{"formula": "Cr2ReO6", "sg": "P42/mnm", "xc": "r²SCAN+U", "mean field temperature [K]": 205, "Curie Weiss temperature [K]": 128}